Calculated properties

* Mo4Fe2C (Fd-3m): r²SCAN second-order elastic constant C11 440 GPa, second-order elastic constant C12 169 GPa, second-order elastic constant C44 113 GPa
* CrPd5P (P4/mmm): r²SCAN second-order elastic constant C11 236 GPa, second-order elastic constant C12 167 GPa, second-order elastic constant C13 120 GPa, second-order elastic constant C33 256 GPa, second-order elastic constant C44 56.1 GPa, second-order elastic constant C66 103 GPa
* LaNiAl2 (Cmcm): r²SCAN second-order elastic constant C11 164 GPa, second-order elastic constant C12 48.7 GPa, second-order elastic constant C13 68.6 GPa, second-order elastic constant C22 120 GPa, second-order elastic constant C23 48.1 GPa, second-order elastic constant C33 136 GPa
* RbNbB2O6 (Pmn21): r²SCAN second-order elastic constant C44 13.9 GPa, second-order elastic constant C55 69.8 GPa, second-order elastic constant C66 9.2 GPa
* Ca(BF4)2 (C2/c): r²SCAN second-order elastic constant C46 0.6 GPa
* TiGe2O6 (C2/c): r²SCAN second-order elastic constant C11 165 GPa, second-order elastic constant C12 64.6 GPa, second-order elastic constant C13 62.0 GPa, second-order elastic constant C22 155 GPa, second-order elastic constant C23 59.0 GPa, second-order elastic constant C33 169 GPa
* Rb2Ca3Br8 (C2/m): r²SCAN+rVV10 second-order elastic constant C11 21.9 GPa, second-order elastic constant C12 9.4 GPa, second-order elastic constant C13 12.5 GPa, second-order elastic constant C22 23.0 GPa, second-order elastic constant C23 13.6 GPa, second-order elastic constant C33 27.5 GPa
* GdYH2I4 (P-6m2): r²SCAN+rVV10 second-order elastic constant C11 84.8 GPa, second-order elastic constant C12 21.3 GPa, second-order elastic constant C13 7.1 GPa, second-order elastic constant C33 31.2 GPa, second-order elastic constant C44 7.0 GPa
* LaY3O6 (C2): r²SCAN second-order elastic constant C46 -1.0 GPa
* BaPO3F (P21/c): r²SCAN second-order elastic constant C46 1.0 GPa
* CoNiB (Fmmm): r²SCAN second-order elastic constant C11 403 GPa, second-order elastic constant C12 173 GPa, second-order elastic constant C13 180 GPa, second-order elastic constant C22 417 GPa, second-order elastic constant C23 178 GPa, second-order elastic constant C33 509 GPa
* TlNbO4 (P2/c): r²SCAN second-order elastic constant C11 232 GPa, second-order elastic constant C12 122 GPa, second-order elastic constant C13 137 GPa, second-order elastic constant C22 181 GPa, second-order elastic constant C23 101 GPa, second-order elastic constant C33 242 GPa
* Ag7NbS6 (Pc): r²SCAN second-order elastic constant C44 10.0 GPa, second-order elastic constant C55 13.4 GPa, second-order elastic constant C66 11.2 GPa, second-order elastic constant C15 -1.8 GPa, second-order elastic constant C25 -0.3 GPa, second-order elastic constant C35 -4.3 GPa
* ZrTa3 (Cmmm): r²SCAN second-order elastic constant C11 211 GPa, second-order elastic constant C12 133 GPa, second-order elastic constant C13 144 GPa, second-order elastic constant C22 231 GPa, second-order elastic constant C23 110 GPa, second-order elastic constant C33 231 GPa
* Ge4Se9 (Pca21): r²SCAN+rVV10 second-order elastic constant C11 54.6 GPa, second-order elastic constant C12 9.1 GPa, second-order elastic constant C13 2.9 GPa, second-order elastic constant C22 47.8 GPa, second-order elastic constant C23 4.8 GPa, second-order elastic constant C33 15.6 GPa
* Fe2Ni8Pd (C2/m): r²SCAN second-order elastic constant C11 332 GPa, second-order elastic constant C12 176 GPa, second-order elastic constant C13 115 GPa, second-order elastic constant C22 266 GPa, second-order elastic constant C23 169 GPa, second-order elastic constant C33 330 GPa